orthorhombic Cs2Pt3S4 [Fmmm, orthorhombic] by PBEsol => unit cell volume (36 atoms) 950.6 Å³
triclinic Cr3FeO24P6 [P1, triclinic] by r²SCAN+U => conventional cell volume (Z = 1) 420.2 Å³
rhombohedral CSbZr2 [R-3m, rhombohedral] by MS1 => unit-cell volume (hexagonal axes) 217.3 Å³, number of atoms in the cell 12
D022 VNi3 [I4/mmm] by LDA => unit cell volume (8 atoms) 83.46 Å³
rhombohedral CdF6Pt [R-3, rhombohedral] by PBE => volume of the unit cell (hexagonal axes, 24 atoms) 325.6 Å³
trigonal ordered Mg0.25Zn0.75S0.5Se0.5 [P3m1, trigonal] by PET-OMAD-S (machine-learned potential) => conventional cell volume (8 atoms) 172.7 Å³
Ta2Ni3 [P4/nmm] by r2SCAN => unit-cell volume 134.8 Å³, number of formula units Z 2
rhombohedral La3Sr3Te8Y [R-3m, rhombohedral] by r²SCAN+rVV10 => unit cell volume (hexagonal axes, Z = 3) 1654 Å³
MgTiCl6 [R-3] by WC => volume of the conventional unit cell (hexagonal axes, 24 atoms) 523.2 Å³, volume per atom 21.80 Å³
orthorhombic ordered Rb0.6Li0.4I [Immm, orthorhombic] by r2SCAN => cell volume 776.8 Å³, number of atoms in the cell 20
monoclinic Al2P3 [C2/m, monoclinic] by PBE => unit cell volume (20 atoms) 395.1 Å³
tetragonal Ba3Cu2O5S2Sc2 [I4/mmm, tetragonal] by LDA => unit cell volume (28 atoms) 439.4 Å³, volume per atom 15.69 Å³
tetragonal CuF2Na [P4/mmm, tetragonal] by LDA => volume of the unit cell 43.86 Å³, number of atoms in the cell 4
trigonal Mo2Re2S3Te5 [P3m1, trigonal] by r²SCAN+rVV10 (remark: doubtful) => conventional cell volume 270.9 Å³, number of formula units Z 1, volume per atom 22.57 Å³
MnNi2Al3 [P-3m1] by r2SCAN => unit cell volume 75.72 Å³, number of formula units Z 1
orthorhombic CdPb3Se6Sn2 [Amm2, orthorhombic] by PBEsol => volume of the conventional unit cell 644.6 Å³, number of atoms in the cell 24, volume per atom 26.86 Å³